Computed values

r2SCAN+rVV10 with HSE06 band edges predicts that 1L-CF/1L-BiOI has a conduction band offset (CF relative to BiOI) of 0.611 eV.
r2SCAN+rVV10 with HSE06 band edges predicts that 1L-ZrS2/1L-HfS2 has a conduction band offset (ZrS2 relative to HfS2) of -0.134 eV.
r2SCAN+rVV10 with HSE06 band edges gives PtTeSe on ZrSe2 a conduction band offset (PtTeSe relative to ZrSe2) of 0.354 eV.
r2SCAN+rVV10 with HSE06 band edges predicts that 1L-MoxW1−xTe2 (x = 0.25)/1L-WSe2 has a conduction band offset (Mo0.25W0.75Te2 relative to WSe2) of -0.115 eV.
r2SCAN+rVV10 with HSE06 band edges gives 1L-GeI2/1L-PtSTe a conduction band offset (GeI2 relative to PtSTe) of 0.150 eV.
r2SCAN+rVV10 with HSE06 band edges gives 1L-MoS2/1L-CdI2 a conduction band offset (MoS2 relative to CdI2) of -0.599 eV.
r2SCAN+rVV10 with HSE06 band edges predicts that YOI on PdS2 has a conduction band offset (YOI relative to PdS2) of 1.55 eV.
r2SCAN+rVV10 with HSE06 band edges gives ZrSe2 on SiH a conduction band offset (ZrSe2 relative to SiH) of -2.29 eV.
r2SCAN+rVV10 with HSE06 band edges gives GaS on Mo0.75W0.25S2 a conduction band offset (GaS relative to Mo0.75W0.25S2) of 0.565 eV.
r2SCAN+rVV10 with HSE06 band edges predicts that 1L-BiOCl/1L-GaSe has a conduction band offset (BiOCl relative to GaSe) of -1.32 eV.
r2SCAN+rVV10 with HSE06 band edges predicts that 1L-ZrSeS/1L-PtSeS has a conduction band offset (ZrSeS relative to PtSeS) of -0.268 eV.
r2SCAN+rVV10 with HSE06 band edges predicts that 1L-SnS2/1L-InSe has a conduction band offset (SnS2 relative to InSe) of -0.838 eV.